First-principles data

La2I3Cl3 (P-6) was studied in r2SCAN with spin–orbit coupling, where its valence spin splitting equals 0.00 meV and its conduction spin splitting equals 0.00 meV.

barium orthothiosilicate (P21/c) was studied in r2SCAN with spin–orbit coupling, where its valence spin splitting equals 0.00 meV, its valence spin splitting coefficient α equals 0.00 eV Å, its conduction spin splitting equals 0.00 meV and its conduction spin splitting coefficient α equals 0.00 eV Å.

BiSbSeTe2 (P2/m) was studied in r2SCAN+D3(BJ), where its energy of formation equals -0.27 eV/atom.

AuSnF6 (P-1) was studied in HSE, where its sizes of the largest moments within atomic spheres (Au) equals 0.64 μB.